DFT results

We ran r2SCAN on tetragonal CaZrNb2O8 (I-4m2, tetragonal) and found that its unit cell volume is 332.8 Å³ and its number of formula units Z is 2. We ran r²SCAN+D3(BJ)-ATM on monoclinic ZrSnTe4 (P2/m, monoclinic) and found that its unit cell volume (6 atoms) is 195.8 Å³. When rhombohedral CoNiCu6 (R3m, rhombohedral) is calculated with PBEsol, the unit cell volume (hexagonal axes) is 265.5 Å³ and the number of formula units Z is 3. We ran r2SCAN on CaBe2Ge2-type ThNi2P2 and found that its unit cell volume is 151.1 Å³ and its number of formula units Z is 2. When rhombohedral La2Rh3Hg (R-3m, rhombohedral) is calculated with PET-MAD-S 1.6 (machine-learned potential), the unit cell volume (hexagonal axes) is 362.3 Å³, the number of formula units Z is 3 and the volume per atom is 20.13 Å³. We ran PBEsol on cubic TiCuRhGa (F-43m, cubic) and found that its unit cell volume is 217.6 Å³, its number of formula units Z is 4 and its volume per atom is 13.60 Å³. We ran PET-MAD-S 1.6+D3(BJ) (machine-learned potential) on trigonal S (P3221, trigonal) and found that its unit cell volume (9 atoms) is 216.3 Å³. We ran HSE06 on orthorhombic TiVCSi (Pmm2, orthorhombic) and found that its unit cell volume is 99.47 Å³ and its number of formula units Z is 2.